Computed values

- GdMo16O44 [#1]: r²SCAN+U elastic tensor component C11 71.4 GPa, elastic tensor component C12 0.2 GPa, elastic tensor component C13 23.0 GPa, elastic tensor component C22 67.5 GPa, elastic tensor component C23 24.2 GPa, elastic tensor component C33 114 GPa
- P10Zn7 [#43]: r2SCAN elastic tensor component C11 146 GPa, elastic tensor component C12 43.7 GPa, elastic tensor component C13 60.0 GPa, elastic tensor component C22 145 GPa, elastic tensor component C23 47.3 GPa, elastic tensor component C33 101 GPa
- CaInSrZn [#216]: r2SCAN elastic tensor component C11 46.3 GPa, elastic tensor component C12 27.0 GPa, elastic tensor component C44 30.2 GPa
- NaTaCl6 (sodium tantalum chloride) [#14]: r²SCAN+rVV10 elastic tensor component C46 0.4 GPa
- AgLaPdY [#38]: r2SCAN elastic tensor component C44 16.1 GPa, elastic tensor component C55 24.5 GPa, elastic tensor component C66 25.4 GPa
- RuTi3 [#71]: r2SCAN elastic tensor component C44 88.9 GPa, elastic tensor component C55 85.1 GPa, elastic tensor component C66 58.1 GPa
- B4LuOs [#55]: r2SCAN elastic tensor component C11 524 GPa, elastic tensor component C12 131 GPa, elastic tensor component C13 121 GPa, elastic tensor component C22 523 GPa, elastic tensor component C23 121 GPa, elastic tensor component C33 476 GPa
- gamma-trititanium pentoxide: r²SCAN+U elastic tensor component C11 289 GPa, elastic tensor component C12 123 GPa, elastic tensor component C13 155 GPa, elastic tensor component C22 321 GPa, elastic tensor component C23 128 GPa, elastic tensor component C33 308 GPa
- BiCuO8W2 [#2]: r2SCAN elastic tensor component C45 -14.1 GPa, elastic tensor component C46 0.1 GPa, elastic tensor component C56 8.8 GPa
- Na2RuO3 [C2/c]: r2SCAN elastic tensor component C44 52.7 GPa, elastic tensor component C55 55.3 GPa, elastic tensor component C66 70.8 GPa, elastic tensor component C15 13.5 GPa, elastic tensor component C25 -11.2 GPa, elastic tensor component C35 -0.3 GPa
- GaGe3Sr4 [#25]: r2SCAN elastic tensor component C44 26.6 GPa, elastic tensor component C55 28.4 GPa, elastic tensor component C66 41.1 GPa
- In2Sn2Te5 [#12]: r²SCAN+rVV10 elastic tensor component C44 6.0 GPa, elastic tensor component C55 17.1 GPa, elastic tensor component C66 13.5 GPa, elastic tensor component C15 -14.7 GPa, elastic tensor component C25 -9.3 GPa, elastic tensor component C35 -11.1 GPa
- CdMgSSe [#156]: r²SCAN+rVV10 elastic tensor component C11 79.9 GPa, elastic tensor component C12 48.6 GPa, elastic tensor component C13 41.5 GPa, elastic tensor component C33 87.2 GPa, elastic tensor component C44 14.1 GPa, elastic tensor component C14 -0.8 GPa
- Ag2Cr3S8Ta [#17]: r2SCAN elastic tensor component C44 35.1 GPa, elastic tensor component C55 19.4 GPa, elastic tensor component C66 29.7 GPa
- CeNi2Al3 [P6/mmm]: r2SCAN elastic tensor component C11 202 GPa, elastic tensor component C12 60.4 GPa, elastic tensor component C13 70.7 GPa, elastic tensor component C33 231 GPa, elastic tensor component C44 87.4 GPa
- As2Hf6Ni [#189]: r2SCAN elastic tensor component C11 254 GPa, elastic tensor component C12 93.5 GPa, elastic tensor component C13 97.1 GPa, elastic tensor component C33 223 GPa, elastic tensor component C44 103 GPa
- LaRhSn2 [#63]: r2SCAN elastic tensor component C11 143 GPa, elastic tensor component C12 63.2 GPa, elastic tensor component C13 50.9 GPa, elastic tensor component C22 150 GPa, elastic tensor component C23 56.5 GPa, elastic tensor component C33 189 GPa
- AuLa4PS2 [#10]: r²SCAN+rVV10 elastic tensor component C46 15.3 GPa
- Au2F8Sb [#12]: r²SCAN+rVV10 elastic tensor component C11 44.9 GPa, elastic tensor component C12 13.0 GPa, elastic tensor component C13 33.4 GPa, elastic tensor component C22 119 GPa, elastic tensor component C23 20.7 GPa, elastic tensor component C33 50.7 GPa
- ZrTi2NiIr2Al3 [Amm2]: r2SCAN elastic tensor component C11 248 GPa, elastic tensor component C12 124 GPa, elastic tensor component C13 124 GPa, elastic tensor component C22 301 GPa, elastic tensor component C23 127 GPa, elastic tensor component C33 292 GPa
- CdLi2O4Si [#31]: r2SCAN elastic tensor component C44 29.8 GPa, elastic tensor component C55 49.3 GPa, elastic tensor component C66 52.1 GPa
- GeH2K3NO3 [#2]: r2SCAN elastic tensor component C45 3.5 GPa, elastic tensor component C46 -2.2 GPa, elastic tensor component C56 -5.4 GPa
- BiO6ScTe [#163]: r2SCAN elastic tensor component C11 260 GPa, elastic tensor component C12 121 GPa, elastic tensor component C13 95.2 GPa, elastic tensor component C33 158 GPa, elastic tensor component C44 73.0 GPa, elastic tensor component C15 19.3 GPa
- Ba2InIr2 [#15]: r2SCAN elastic tensor component C44 25.2 GPa, elastic tensor component C55 29.1 GPa, elastic tensor component C66 31.4 GPa, elastic tensor component C15 -10.1 GPa, elastic tensor component C25 -1.2 GPa, elastic tensor component C35 -0.4 GPa